compound	symmetry	system	functional	remark	result	measured
tetragonal HgAgCuGeS$_{4}$	I$\bar{4}$, #82	-	r²SCAN	-	volume 21.4 Å³/atom	-
monoclinic HgMg$_{2}$Te$_{3}$	Cc, #9	substitutional Al on the Mg site, 4a (0, 0.08, 0), allowed μ$_{i}$ giving the lowest defect ΔH$_{f}$	r²SCAN+rVV10 with HSE06 band edges	-	formation energy at the VBM for charge state +1 -0.91 eV; formation energy at the VBM for charge state -1 2.85 eV	-
tetragonal SnHg$_{2}$SiP$_{4}$	I$\bar{4}$, #82	-	r²SCAN	-	magnetic moment per atom 0.00 μB/atom	-
monoclinic Cr$_{5}$KS$_{8}$	C2/m, #12	(9 1 $\bar{1}$)-oriented surface, top layer CrS3 (out of Cr5KS8), then KCr4S5 (out of Cr5KS8) and Cr5KS8	r²SCAN	-	specific surface energy 0.80 J/m²	-
orthorhombic MgSiN$_{2}$(120)/2H-AgAlO$_{2}$(11$\bar{2}$0)	-	-	r²SCAN+rVV10 with HSE06 band edges	-	valence band offset (MgSiN$_{2}$ relative to AgAlO$_{2}$) -0.0467 eV; conduction band offset (MgSiN$_{2}$ relative to AgAlO$_{2}$) 2.66 eV	-
trigonal AlYTeO$_{6}$	P$\bar{3}$1c, #163	n-type conduction	HSE06 with spin–orbit coupling	-	(PF/τ)_max (300 K, abs(S) ≥ 100 μV/K) 2.9 ×10¹⁰ W/(m K² s); (PF/τ)_max (600 K, abs(S) ≥ 100 μV/K) 19 ×10¹⁰ W/(m K² s)	-
C14H24CuN2O10S4	P-1	-	HSE06	-	highest Cu on-site moment magnitude within atom-centered spheres 0.75 μ_B	-
cubic scandium oxide	-	N-Si pair (N$_{\mathrm{O}}$–Si$_{\mathrm{Sc}}$)	PBE0	N_O–Si_Sc(+6) may not be converged; the host may rearrange around N_O–Si_Sc(+6)	(+6/+5) CTL above the VBM 1.10 eV	-
β-PbO2	P42/mnm	+0.75% uniaxial strain along [100]	SOGGA	-	strain energy 0.084 meV per atom; applied uniaxial stress (σ > 0 for tension) 0.361 GPa	-
orthorhombic LiAg$_{5}$	Pmmm, #47	-	PBEsol	-	DOS near E$_{F}$ (about ±0.2 eV) 0.262 states/eV per atom; VRH shear modulus G 28.70 GPa; VRH Young's modulus 78.21 GPa; Hill-averaged Poisson ratio 0.363; speed of sound (longitudinal, polycrystalline) 3.789 km/s; speed of sound (shear waves, polycrystal) 1.759 km/s	-
monoclinic CVMo	P2/m, #10	-	LDA	-	calculated bandgap 0.00 eV	CVMo (hexagonal): band gap 0 eV (a metal, no gap)
Nb12Pd3In	Pmmm	-	r²SCAN	-	Nb 4d projected DOS at the Fermi level (states/eV per Nb atom) 1.39; Pd 4d projected DOS at the Fermi level (states/eV per Pd atom) 0.52; In 5s projected DOS at the Fermi level (states/eV per In atom) 0.025; In 5p projected DOS at the Fermi level (states/eV per In atom) 0.24	-
orthorhombic SnCuYSe$_{2}$S	Cmcm, #63	-	r²SCAN shifted to the HSE06 gap	-	calculated absorption onset relative to the band gap 0.23 eV; photon energy at which the direct absorption coefficient reaches 10 μm⁻¹ 2.56 eV; α$_{direct}$ at λ = 589 nm 0.00 per μm; ideal solar conversion efficiency of a 0.5 micron thick PV cell without phonon-assisted absorption 15.6 %	-
Rb2AgCrCl6	P-3m1	-	r²SCAN+U+rVV10	-	volume 26.6 Å³/atom	-
amorphous Ba2La2O5 on GaN	-	-	r²SCAN with hybrid band edges	a learned potential made the glass; this method failed a lab check: barrier for electrons	conduction band offset (CBO, barrier for electrons) 1.217 eV	-
tetragonal dysprosium arsenate (DyAsO$_{4}$)	I4$_{1}$/amd, #141	-	r²SCAN	-	maximum phonon wavenumber 945 1/cm; highest long-wavelength LO phonon frequency ω$_{LO}$ 938 1/cm; mean phonon frequency 390 1/cm; Debye temperature from the mean phonon frequency 749 K; width of the largest phonon bandgap 259 1/cm; E$_{ZPE}$ 72.6 meV per atom	-
tetragonal AlVCr	I4mm, #107	-	MACE-MPA-0 (machine-learned potential)	-	C$_{44}$ 100.9 GPa; Hill-averaged Poisson ratio 0.260; speed of sound (longitudinal, polycrystalline) 7.255 km/s; speed of sound (shear waves, polycrystal) 4.131 km/s; θ$_{D}$ from the mean sound velocity 574.6 K	-
trigonal Ca$_{3}$TeSe$_{2}$	P$\bar{3}$m1, #164	-	r²SCAN with spin–orbit coupling	-	σ/τ (undoped, 900 K) 0.00025 ×10¹⁸ per Ω m s	-
triclinic FeMg$_{2}$TeO$_{6}$	P1, #1	-	r²SCAN+U	-	electron effective mass m$_{e}$* at 7° to [011] 0.42 m₀; electron effective mass m$_{e}$* at 15° to [11$\bar{1}$] 0.45 m₀; electron effective mass at 22° from the normal to the bc plane 0.47 m₀	-
BaAu2	I41/amd	(110) surface, 4.7 Å film	HSE06	doubtful: the k-mesh, or the interpolation on it, may be too coarse	DOS near E$_{F}$ (about ±0.2 eV) 0.215 states/eV per atom	-
Ca2Ag2In	P4/mbm	-	r²SCAN	-	σ$_{abs}$/V for a small spherical nanoparticle in water at λ = 400–700 nm 33 μm²/μm³; σ$_{abs}$/V for a small spherical nanoparticle in water at λ = 700–1350 nm 5.3 μm²/μm³	-
monoclinic Fr$_{3}$GeS$_{3}$	C2/m, #12	-	r²SCAN+rVV10	-	ΔE$_{hull}$ 0.0 meV per atom; ρ 5.48 g/cm^3; SOC-corrected formation energy -1.195 eV/atom	-
cubic double perovskite strontium aluminum niobate	-	Nb vacancy	r²SCAN with HSE06 band edges	-	(0/-1) CTL above the VBM 1.49 eV; (0/-1) CTL below the CBM 3.03 eV	-
orthorhombic Ti$_{2}$MnO$_{5}$	Cmcm, #63	-	r²SCAN+U	-	specific heat at constant volume at 298 K 0.655 J/g·K	-
monoclinic Zn$_{3}$PtZr	P2$_{1}$/m, #11	-	r²SCAN	-	enthalpy of formation -0.50 eV/atom	-
Pt in place of Ni at the interface of NiGe(010) on Ge(001)	-	1.55×10¹⁴ per cm²	r²SCAN	the Fermi level reaches a band edge; an idealized interface; this method failed its lab check	Schottky barrier height change for electrons relative to the clean interface -0.03 eV	-
orthorhombic ordered Ba$_{0.5}$Ca$_{0.5}$Sn	Cmcm, #63	-	r²SCAN	-	bulk modulus 35 GPa	-
rhombohedral SnSrAu$_{2}$Cl$_{6}$	R$\bar{3}$, #148	-	MACE-MPA-0 (machine-learned potential)	doubtful: it relaxed to a cell whose proportions differ from the given one's by over 8%	enthalpy of formation -1.12 eV/atom	-
kappa-alumina	-	(0 1 0)-oriented surface, top layer O, then half a plane of O and Al, from the bulk band edges	r²SCAN	-	surface electron affinity χ 2.33 eV	Al2O3 (phase not stated): surface electron affinity 1.35 eV
monoclinic BiLuO$_{4}$	C2/c, #15	at T = 600 K	r²SCAN	-	3rd-order/2nd-order force ratio in percent for thermal displacements with classical statistics 22; percentage contribution of four-phonon processes to the scattering of heat-carrying phonons 13; percentage contribution of tunneling to thermal conductivity 24	-
orthorhombic Li$_{2}$CoPO$_{4}$F	Pnma, #62	-	r²SCAN+U	-	max. atomic-sphere spin moment m$_{s}$ 2.61 μ_B; splitting between spin-up and spin-down bands averaged over the top 1 eV of filled states 0.007 eV; avg. spin splitting (CBM to CBM + 1 eV) 0.002 eV; energy of the lowest competing magnetic order relative to the lowest altermagnetic order 0.6 meV per magnetic atom	-
rhombohedral Pt$_{3}$Ca$_{2}$O$_{8}$	R$\bar{3}$m, #166	Ca vacancy, equilibrated with the crystal's decomposition phases	r²SCAN with HSE06 band edges	-	formation energy at the VBM for charge state -2 5.40 eV	-